compound	symmetry	case	theory	remark	result
Na3SiSe4	P21/c	N on Se's site, site 4e at 0.48 0.15 0.22, in the growth that favours it most	r2SCAN+rVV10 with HSE06 band edges	-	charge-state +1 formation energy (E_F at the VB maximum) 2.58 eV; charge-state 0 formation energy (E_F at the VB maximum) 2.77 eV; charge-state -1 formation energy (E_F at the VB maximum) 4.11 eV
Cd2SeS	P3m1, no. 156	lithium-for-cadmium substitution, Wyckoff 1a (0, 0, 0), at the chemical potential limit that most favors the defect	r2SCAN+rVV10 with HSE06 band edges	-	charge-state +1 formation energy (E_F at the VB maximum) 1.32 eV; charge-state 0 formation energy (E_F at the VB maximum) 1.12 eV; charge-state -1 formation energy (E_F at the VB maximum) 1.24 eV
strontium indium phosphide (SrIn2P2)	P63/mmc, no. 194	germanium-for-phosphorus substitution, defect formation energy minimized over growth conditions	r2SCAN+rVV10 with HSE06 band edges	-	charge-state 0 formation energy (E_F at the VB maximum) 0.58 eV; charge-state -1 formation energy (E_F at the VB maximum) 0.60 eV
AgCuHgSiS4	I-4, no. 82	fluorine-for-sulfur substitution, defect formation energy minimized over growth conditions	r2SCAN with HSE06 band edges	-	charge-state +1 formation energy (E_F at the VB maximum) 0.09 eV; charge-state 0 formation energy (E_F at the VB maximum) 1.44 eV; charge-state -1 formation energy (E_F at the VB maximum) 2.42 eV
TmOI	P4/nmm, no. 129	hydrogen interstitial defect, defect formation energy minimized over growth conditions	r2SCAN+rVV10 with HSE06 band edges	-	charge-state +1 formation energy (E_F at the VB maximum) 0.47 eV; charge-state 0 formation energy (E_F at the VB maximum) 2.74 eV; charge-state -1 formation energy (E_F at the VB maximum) 4.71 eV
Ag2ZnSiSe4	I-4, no. 82	silver vacancy, 2c site at fractional coordinates (0, 0.5, 0.25), growth optimized for forming this defect	r2SCAN with HSE06 band edges	-	charge-state 0 formation energy (E_F at the VB maximum) 0.85 eV; charge-state -1 formation energy (E_F at the VB maximum) 0.95 eV
Bi2O2(SO4)	C2/c, no. 15	fluorine-for-oxygen substitution, 8f (0.25, 0.47, 0.62), growth conditions giving the lowest defect formation energy	r2SCAN with HSE06 band edges	-	charge-state +1 formation energy (E_F at the VB maximum) -2.07 eV; charge-state 0 formation energy (E_F at the VB maximum) 1.26 eV; charge-state -1 formation energy (E_F at the VB maximum) 5.17 eV
TiGeO4	P21/c, no. 14	germanium on the titanium site, defect formation energy minimized over growth conditions	r2SCAN with HSE06 band edges	Its formation energy is below zero at every Fermi level, so either the crystal takes up this defect in bulk, or a competing phase that would limit it isn't listed	charge-state +2 formation energy (E_F at the VB maximum) 0.48 eV; charge-state +1 formation energy (E_F at the VB maximum) -0.41 eV; charge-state 0 formation energy (E_F at the VB maximum) -0.30 eV
Mg4Sb2O9	P-3c1, no. 165	iron-for-magnesium substitution, 4d (1/3, 2/3, z) with z = 0.31, growth limit where the defect's ΔH_f is lowest	r2SCAN with HSE06 band edges	-	charge-state +2 formation energy (E_F at the VB maximum) -3.20 eV; charge-state +1 formation energy (E_F at the VB maximum) -2.37 eV; charge-state 0 formation energy (E_F at the VB maximum) 1.05 eV
Cd4TeSeS2	I-42m, no. 121	selenium on the sulfur site, defect formation energy minimized over growth conditions	r2SCAN+rVV10 with HSE06 band edges	-	charge-state 0 formation energy (E_F at the VB maximum) -0.02 eV
cesium lithium aluminum fluoride (Cs2LiAl3F12)	R-3m, no. 166	oxygen-for-fluorine substitution, Wyckoff site 18h, x = 0.13, y = 0.87, z = 0.18, growth conditions giving the lowest defect formation energy	r2SCAN with HSE06 band edges	-	charge-state -1 formation energy (E_F at the VB maximum) 5.74 eV
CdZn4Se4S	Imm2, no. 44	nitrogen-for-sulfur substitution, defect formation energy minimized over growth conditions	r2SCAN with HSE06 band edges	further charges may be stable	charge-state +1 formation energy (E_F at the VB maximum) 3.64 eV; charge-state -1 formation energy (E_F at the VB maximum) 3.15 eV